Computed values

optPBE-vdW run on tin aluminum selenide (SnAlSe) (space group P4/nmm, No. 129) finished: cell volume V (Z = 2) = 152.0 Å³, volume per atom = 25.33 Å³
optB88-vdW run on Pd-Cd compound Pd₂Cd₃ (space group P3̄m1, No. 164) finished: cell volume V (Z = 1) = 101.1 Å³, volume per atom = 20.21 Å³
vdW-DF-C09 run on CdGeN₂ (space group I4̄2d, No. 122) finished: cell volume V = 212.3 Å³, number of atoms in the cell = 16
DFT-r2SCAN run on GdGe₃₈NaS₃₂Se₈ (space group P1̄, No. 2) finished: cell volume V (Z = 1) = 1754 Å³
r2SCAN+U run on calcium silver vanadium oxide (CaAg₂VO₄) (space group P1̄, No. 2) finished: cell volume V = 264.0 Å³, number of atoms in the cell = 16
DFT (LDA) run on HfZrTiN3 (space group P3m1) finished: cell volume V = 127.8 Å³, number of formula units Z = 2
SevenNet-l3i5 (machine-learned potential) run on Na2HgO2 (space group I4/mmm) finished: cell volume V = 163.4 Å³, number of formula units Z = 2
M06-SX run on beryllium silver bromide (BeAg₂Br₄) (space group I4̄2m, No. 121) finished: cell volume V = 401.4 Å³, number of atoms in the cell = 14
DFT-r2SCAN run on AsNOTh₂ (space group Cm, No. 8) finished: cell volume V = 799.2 Å³, number of atoms in the cell = 40
DFT-PBEsol run on FeMn₁₁Ni₂Pd₂Pt₄ (space group I4mm, No. 107) (remark: doubtful) finished: cell volume V (Z = 2) = 526.2 Å³
DFT-r2SCAN run on AsMgSbSr (space group P4/nmm, No. 129) finished: cell volume V (8 atoms) = 218.5 Å³, volume per atom = 27.31 Å³
DFT-r2SCAN run on lanthanum dysprosium germanide (LaDyGe) (space group I4/mmm, No. 139) finished: cell volume V (Z = 4) = 340.4 Å³, volume per atom = 28.37 Å³